Calculated properties

Crystal	Space group	Method	Remark	Result
defect chalcopyrite ZnGa2Se4	I-4	DFT (r2SCAN)	signs depend on the cell's orientation	piezoelectric stress coefficient (e14) 0.05 C/m²; piezoelectric stress coefficient (e15) 0.02 C/m²; piezoelectric stress coefficient (e31) 0.01 C/m²; piezoelectric stress coefficient (e36) 0.08 C/m²
CaAsP	C2	DFT (r2SCAN)	signs depend on the cell's orientation	piezoelectric stress coefficient (e14) -0.08 C/m²; piezoelectric stress coefficient (e16) 0.05 C/m²; piezoelectric stress coefficient (e21) 0.00 C/m²; piezoelectric stress coefficient (e22) 0.12 C/m²; piezoelectric stress coefficient (e23) -0.02 C/m²; piezoelectric stress coefficient (e25) -0.18 C/m²